chalcopyrite BeSnP2 (temperature: 300, grain: 20, mass of: Be, mass: 118.7) was studied in Boltzmann equation in r²SCAN+rVV10, with Be's mass set to 118.7, where its mean phonon thermal conductivity κ_ph for 20 nm grains at 300 K from the Boltzmann transport equation with r2SCAN force constants and an altered mass for one atomic species equals 6.31 W m⁻¹ K⁻¹.